First-principles data

When Ca2Ni6BP (R-3m) is calculated with r2SCAN meta-GGA, the mean net atomic charge of Ca from Bader analysis is 1.36 e, the mean net atomic charge of Ni from Bader analysis is -0.24 e, the mean net atomic charge of B from Bader analysis is -0.47 e and the mean net atomic charge of P from Bader analysis is -0.78 e.
When Sr3Mg4Ge4 (Immm) is calculated with r2SCAN meta-GGA, the theoretical density is 4.05 g/cm3, the formation energy with respect to competing phases is 14 meV/atom, the cohesive energy is 3.10 eV/atom and the total density of states (TDOS) at E_F is 0.10 per eV per atom.
We ran DFT (PBEsol) on Ba2Au2SnAs (P-6m2, No. 187) and found that its min. optical phonon freq. at Γ (imag. as negative) is 41.52 cm-1.
We ran r2SCAN meta-GGA on the 6H-SiC(0001)/Sc5Pb3 interface and found that its energy per unit interface area is 1.14 J m-2.
We ran r2SCAN with HSE06 band edges on a nickel dopant on a magnesium site in Mg2VN3 (Cmc21, No. 36) (under the most favorable growth conditions for the defect) (remark: further charges may be stable) and found that its midgap formation energy is 2.01 eV.
When Ag4AuF5 (Immm, No. 71) is calculated with r2SCAN meta-GGA, the N_4d(E_F) of Ag in states/(eV·Ag atom) is 0.11, the N_5d(E_F) of Au in states/(eV·Au atom) is 0.082 and the N_2p(E_F) of F in states/(eV·F atom) is 0.056.
When antifluorite Mg2Ge (r2SCAN-optimized structure) is calculated with DD-r2SCANH with spin-orbit coupling, the theoretical minimum direct band gap is 1.89 eV. As measured, Mg2Ge (Fm-3m) has a smallest direct gap of 1.6 eV (fluorite, Γ15 to Γ1 transition, from optical spectra).
When ScZr3CON2 (P4/mmm, No. 123) is calculated with r2SCAN meta-GGA, the average volume per atom is 12.1 A^3/atom.
We ran r2SCAN meta-GGA on Al2S3 (Cc, No. 9) and found that its ΔE_f is -1.24 eV/atom. As measured, Al2S3 (P61) has a formation enthalpy of -172.9 kcal/mol (298 K, combustion microbomb calorimetry).
We ran r2SCAN+rVV10 on Ba4OBr6 (P63mc) (at 300 K) and found that its intragranular κ_lat along the a axis (grain size 100 nm) is 0.61 W m-1 K-1, its lattice contribution to the thermal conductivity along b within one grain of size 100 nm is 0.61 W m-1 K-1 and its grain-interior phonon thermal conductivity parallel to c at 100 nm grain size is 0.57 W m-1 K-1.
When the random-alloy phase of Bi2S1.5Se1.5 (Pnma, No. 62) is calculated with HSE06 hybrid DFT, the theoretical electronic band gap E_g with SOC included is 1.28 eV, the theoretical minimum direct band gap is 1.85 eV and the theoretical bandgap bowing coefficient b is 0.24 eV.
When VCo8 (I4/mmm) is calculated with r2SCAN meta-GGA, the elastic constant C11 is 387 GPa, the elastic constant C12 is 48.2 GPa, the elastic constant C13 is 158 GPa, the elastic constant C33 is 275 GPa, the elastic constant C44 is 163 GPa and the elastic constant C66 is 59.9 GPa.